Computed values

Crystal	Symmetry	Case	Method	Result
cubic Nb(110)/triclinic HfZrO4(110) [baddeleyite (110)] interface, coincidence cell 3	-	-	r²SCAN+rVV10	shortest interatomic distance across the interface 2.06 Å; potential step due to the interface dipole 1.92 eV
Li8Co5Fe3O16	P2/m, monoclinic	-	r²SCAN+U	Co–O nearest-neighbor distance 1.91 Å; Fe–O nearest-neighbor distance 2.01 Å; Li–O nearest-neighbor distance 2.05 Å
CuZn2AlSe4	I-42m	Co on Zn's site	r²SCAN with HSE06 band edges	ZPL position for hole capture by a center of charge -1 1.95 eV; structural relaxation energy after a defect of charge -1 captures a hole 0.18 eV; mean phonon energy ħω for hole capture at q = -1 27 meV; lower limit of the Huang-Rhys parameter for hole capture at q = -1 6.7; classical barrier ΔE_b for non-radiative hole capture in the -1 charge state 4.30 eV; peak emission energy E_em for hole capture at charge -1 (if radiative) 1.77 eV
K2SrF6	P-1, triclinic	-	r2SCAN	unsigned quadrupole coupling constant (QCC) of Sr 57.2 MHz; highest NQR transition frequency for Sr 9.35 MHz